Crystal  Space group  Method  Result
ZrTi2Se6  R-3  r2SCAN+D3(BJ)  formation energy from the elements -1.4 eV atom⁻¹
GaAs0.625Sb0.375/Al0.8125Ga0.1875As0.625Sb0.375 heterojunction, (001) orientation, at the in-plane lattice constant of InP  -  HSE06 + spin-orbit coupling  CBM of Al0.8125Ga0.1875As0.625Sb0.375 relative to GaAs0.625Sb0.375 0.491 eV; VBM of GaAs0.625Sb0.375 relative to Al0.8125Ga0.1875As0.625Sb0.375 0.394 eV; theoretical Eg(GaAs0.625Sb0.375) 0.637 eV; theoretical Eg(Al0.8125Ga0.1875As0.625Sb0.375) 1.522 eV